Simulation summary

With r2SCAN, we obtain for tetragonal CaIr₂NbTi [I4̄m2, no. 119] an elastic constant C11 of 202 GPa, an elastic constant C12 of 126 GPa, an elastic constant C13 of 117 GPa, an elastic constant C33 of 219 GPa, an elastic constant C44 of 41.8 GPa and an elastic constant C66 of 71.0 GPa.
Calculations on orthorhombic BaGe₂Mg [Pnma, no. 62] with r2SCAN yield an elastic constant C11 of 81.9 GPa, an elastic constant C12 of 36.7 GPa, an elastic constant C13 of 24.5 GPa, an elastic constant C22 of 62.3 GPa, an elastic constant C23 of 22.0 GPa and an elastic constant C33 of 102 GPa.